First-principles data

Rb$_2$S$_2$ (space group P-62m); r²SCAN and r²SCAN+rVV10; static dielectric constant: 5.3
RbICl2 (space group P63/mmc); r²SCAN+D3(BJ); static dielectric constant: 5.0
Na$_2$Li$_3$CoO$_4$ (space group Pnnm); r²SCAN+U and HSE06; static dielectric constant: 9.5
Tl$_2$Sn$_2$S$_5$ (space group C2/c); r²SCAN and r²SCAN+rVV10; static dielectric constant: 18.7
Li$_4$HF$_3$ (space group Pm-3m), under +0.75% shear between [110] and [001]; DFT-r2SCAN; static dielectric constant: 9.2
rh-In$_2$O$_3$, biaxial ε$_∥$ = +0.75%, (11-20) plane; DFT-PBEsol (remark: doubtful); static dielectric constant: 13.4
Sr$_4$Ru$_2$O$_9$ (space group P321); r²SCAN and HSE06; static dielectric constant: 13.6
BaSr3Mg2As4 (space group Cm), +1.5% uniaxial strain along [001]; DFT-PBEsol (remark: doubtful); static dielectric constant: 16.3